We ran r2SCAN + spin-orbit coupling on stishovite (SiO2) and found that its SOC-induced valence-band spin splitting is 0.00 meV, its k-linear spin-splitting coefficient of the valence band is 0.00 eV Å, its conduction-band spin splitting Δc is 0.00 meV and its conduction-band spin-splitting constant α is 0.00 eV Å.

When Rb2TlRhBr6 in Fm-3m is calculated with r2SCAN + spin-orbit coupling, the SOC-induced valence-band spin splitting is 0.00 meV, the k-linear spin-splitting coefficient of the valence band is 0.00 eV Å, the conduction-band spin splitting Δc is 0.00 meV and the conduction-band spin-splitting constant α is 0.00 eV Å.

When ZnBeGe2N4 in I-4 is calculated with r2SCAN + spin-orbit coupling, the SOC-induced valence-band spin splitting is 0.00 meV and the conduction-band spin splitting Δc is 0.00 meV.

When Sr2AlTaO6 (strontium aluminum tantalum oxide) in P4/mmm is calculated with r2SCAN + spin-orbit coupling, the SOC-induced valence-band spin splitting is 0.00 meV, the k-linear spin-splitting coefficient of the valence band is 0.00 eV Å, the conduction-band spin splitting Δc is 0.00 meV and the conduction-band spin-splitting constant α is 0.00 eV Å.